At the r²SCAN + spin-orbit coupling level, MgHgSe2 in Pmn21 (remark: The undoped crystal's own electrons and holes change the coefficient by 10 μV/K or more up to 10¹⁸ per cm³ at 900 K, and the second set's often at heavier doping and lower temperature too. Those values hang on the gap, and on giving electrons and holes the same relaxation time. r2SCAN usually makes a gap too narrow. HSE06 gives these bands a gap of 1.31 eV) shows an undoped conductivity σ divided by scattering time τ at 600 K of 0.00096 ×10¹⁸ per Ω m s and an undoped conductivity σ divided by scattering time τ at 900 K of 0.027 ×10¹⁸ per Ω m s.